First-principles data

crystal	symmetry	theory	remark	result
Pt$_{2}$SnHfS$_{8}$	C2/m	PBE+D3(BJ)	-	unit cell volume 483.7 Å³; number of formula units Z 2
CuCo	Pm-3m	DFT (LDA)	-	volume of the conventional unit cell 21.08 Å³; number of formula units Z 1; volume per atom 10.54 Å³
K2TiF6	P-3m1	DFT (r2SCAN)	-	cell volume V 129.5 Å³; number of formula units Z 1
IrNi$_{3}$Ge$_{2}$Si$_{2}$	I4mm	SevenNet-0 (machine-learned potential)	-	cell volume (Z = 2) 209.8 Å³
AuNiHfTi	P4mm	r2SCAN-L	-	conventional cell volume (4 atoms) 66.04 Å³
MoTiN$_{2}$	P-6m2	MACE-MPA-0 (machine-learned potential)	-	cell volume 39.07 Å³; number of formula units Z 1
Bi$_{2}$Au$_{3}$La$_{3}$SbH$_{3}$	R3	DFT-PBEsol	-	unit-cell volume (hexagonal axes) 751.8 Å³; number of atoms in the cell 36
NaMoS3	Pm-3m	DFT-PBE	-	conventional cell volume (5 atoms) 106.5 Å³
V$_{6}$GeAs	Pm-3	DFT-PBEsol	-	unit-cell volume 103.1 Å³; number of formula units Z 1
SrH$_{2}$PbO$_{2}$BrCl	Cm	DFT-PBEsol	-	unit cell volume (16 atoms) 290.2 Å³
Ga$_{3}$In$_{3}$B$_{2}$N$_{8}$	P3m1	DFT-PBE	-	unit cell volume 190.2 Å³; number of atoms in the cell 16; volume per atom 11.89 Å³
Rh$_{6}$TaSb	P4/mmm	DFT (r2SCAN)	-	unit cell volume 118.2 Å³; number of formula units Z 1
TlHg$_{2}$LiSeS$_{3}$	Cm	DFT (r2SCAN)	-	cell volume (16 atoms) 411.4 Å³
Mn$_{2}$La	Fd-3m	HISS	not the ground state; doubtful	cell volume V 646.6 Å³; number of formula units Z 8; volume per atom 26.94 Å³
CaHAsO$_{4}$·2H$_{2}$O	Cc	r2SCAN+rVV10	-	volume of the unit cell 505.4 Å³; number of formula units Z 4
NbAg$_{2}$LiSe$_{2}$S$_{2}$	P2	DFT (LDA)	-	unit cell volume 205.5 Å³; number of atoms in the cell 8
ZrCdCs$_{2}$O$_{4}$	I-4	optB88-vdW	-	volume of the unit cell 349.3 Å³; number of atoms in the cell 16; volume per atom 21.83 Å³
NbCuPb$_{2}$O$_{5}$	Cmm2	DFT (r2SCAN)	-	unit cell volume 282.2 Å³; number of atoms in the cell 18; volume per atom 15.68 Å³
Cd$_{2}$CaGeSi	I4mm	BLYP	-	conventional cell volume 245.8 Å³; number of formula units Z 2
Zr$_{3}$HfS$_{8}$	P-4m2	SevenNet-0 (machine-learned potential)	-	volume of the conventional unit cell 248.4 Å³; number of formula units Z 1
Sr$_{3}$GeO$_{5}$	P-43m	DFT (r2SCAN)	-	unit cell volume 149.2 Å³; number of formula units Z 1
delafossite copper indium oxide	-	DFT (r2SCAN)	-	unit cell volume (hexagonal axes, Z = 3) 165.1 Å³
Ge$_{2}$BiSb$_{3}$S$_{8}$	C222	optB88-vdW	-	unit cell volume 689.0 Å³; number of formula units Z 2
SnW3S3Se5	P3m1	r2SCAN+D3(BJ)	-	cell volume (12 atoms) 247.7 Å³